[DFT (r2SCAN)] Y2BiIrO8 (Cmmm): net magnetic moment = 0.00 μB per formula unit